According to CHGNet 0.3.0 (machine-learned potential), ZrSrO<sub>3</sub> in P4mm has a cell volume V (5 atoms) of 74.55 Å³. At the r2SCAN meta-GGA level, Al<sub>4</sub>CoLa in Pmma shows a unit cell volume of 217.1 Å³ and a number of atoms in the cell of 12. According to PET-OMAD-S (machine-learned potential), LiScSTe in Pmm2 has a cell volume V of 86.82 Å³ and a number of formula units Z of 1. According to r2SCAN meta-GGA, KSrMgIn in F-43m has a volume of the unit cell of 580.4 Å³ and a number of formula units Z of 4.